First-principles data

| Crystal | Symmetry | Theory | Remark | Bulk/shear modulus ratio | Longitudinal acoustic velocity [km s⁻¹] | Transverse elastic wave velocity v_t [km s⁻¹] | Debye-averaged speed of sound [km s⁻¹] | θ_D [K] | Minimum lattice contribution to the thermal conductivity [W/(m·K)] |
|---|---|---|---|---|---|---|---|---|---|
| Fr2RbInF6 | Fm-3m | r²SCAN | - | 2.34 | 3.06 | 1.60 | 1.79 | 191 | 0.45 |
| Ca4Bi2O (calcium bismuth oxide) | P2_1/m | r2SCAN+rVV10 | - | 1.59 | 3.54 | 2.07 | 2.29 | 223 | 0.46 |
| Y2Ir3Si5 (yttrium iridium silicide) | Ibam | r²SCAN | metallic, and in good metals electrons carry most of the heat | 2.43 | 5.51 | 2.84 | 3.18 | 372 | 0.96 |
| C17H21N | P-1 | r2SCAN+rVV10 | - | 2.31 | 3.71 | 1.94 | 2.17 | 321 | 1.0 |
| InNa3O8P2 | C2/m | r²SCAN | - | 1.81 | 6.13 | 3.46 | 3.85 | 502 | 1.4 |
| intermetallic ZnIn2Bi | P4/mmm | r2SCAN+rVV10 | metallic, and in good metals electrons carry most of the heat | 5.59 | 2.71 | 1.03 | 1.17 | 120 | 0.31 |
| intermetallic LaYAu2 | Amm2 | r²SCAN | metallic, and in good metals electrons carry most of the heat | 3.90 | 3.25 | 1.42 | 1.61 | 162 | 0.39 |
| intermetallic Nb6WIn | Pm-3 | r²SCAN | metallic, and in good metals electrons carry most of the heat | 2.49 | 5.40 | 2.76 | 3.09 | 351 | 0.88 |
| intermetallic Y3Sn4 | Cmcm | r²SCAN | metallic, and in good metals electrons carry most of the heat | 1.70 | 4.29 | 2.46 | 2.74 | 270 | 0.56 |
| ilmenite-type MnO3Zn | - | r2SCAN+U | - | 3.03 | 6.95 | 3.32 | 3.74 | 521 | 1.7 |
| ZnSnP2O7 | P-1 | r²SCAN | - | 1.61 | 3.83 | 2.23 | 2.47 | 306 | 0.79 |
| O6SiTeZn | P-31c | r²SCAN | - | 2.14 | 6.84 | 3.67 | 4.10 | 562 | 1.7 |
| Sc5Se4Te | Immm | r²SCAN | metallic, and in good metals electrons carry most of the heat | 2.00 | 5.15 | 2.82 | 3.15 | 337 | 0.78 |
| intermetallic HfTaAl6 | P4/mmm | r²SCAN | metallic, and in good metals electrons carry most of the heat | 1.19 | 6.38 | 4.02 | 4.42 | 519 | 1.2 |
| Sm2MgGe2 (samarium magnesium germanide) | P4/mbm | r²SCAN | metallic, and in good metals electrons carry most of the heat | 1.31 | 4.76 | 2.93 | 3.23 | 336 | 0.72 |
| intermetallic La5Ir3In2 | I2_13 | r²SCAN | metallic, and in good metals electrons carry most of the heat | 4.18 | 3.17 | 1.35 | 1.53 | 152 | 0.37 |
| C2CaN2S2 | C2/c | r²SCAN | - | 1.72 | 5.19 | 2.97 | 3.30 | 380 | 0.93 |
| intermetallic Tm2Ni2In | Cmmm | r²SCAN | metallic, and in good metals electrons carry most of the heat | 2.13 | 3.86 | 2.08 | 2.32 | 257 | 0.62 |
| perovskite CrO3Tb | - | r2SCAN+U | - | 1.98 | 6.69 | 3.68 | 4.10 | 548 | 1.6 |
| intermetallic CaPdCu2Ga4 | R-3m | r²SCAN | metallic, and in good metals electrons carry most of the heat | 2.21 | 4.35 | 2.31 | 2.58 | 298 | 0.75 |
| GeNi5Sb | P4/mmm | r²SCAN | metallic, and in good metals electrons carry most of the heat | 2.71 | 5.36 | 2.67 | 2.99 | 379 | 1.1 |
| ZrTiGa | P4/nmm | r²SCAN | metallic, and in good metals electrons carry most of the heat | 1.76 | 5.81 | 3.31 | 3.68 | 412 | 0.98 |
| intermetallic Zr5VFe4 | P4/mmm | r²SCAN | metallic, and in good metals electrons carry most of the heat | 2.12 | 5.02 | 2.70 | 3.02 | 350 | 0.88 |
| Y2In2SeS3 | P3m1 | r2SCAN+rVV10 | - | 1.81 | 4.12 | 2.32 | 2.59 | 260 | 0.56 |